HSE06 gives a chemically disordered alloy of Bi0.429Sb3.571GeTe7 (P-3m1) a gaps to the conduction edge at other points (L) of 0.74 eV, a gaps to the conduction edge at other points (near k = (0.34, 0, 0.32)) of 0.81 eV and a gaps to the conduction edge at other points (near k = (0, 0.15, 0.13)) of 0.95 eV.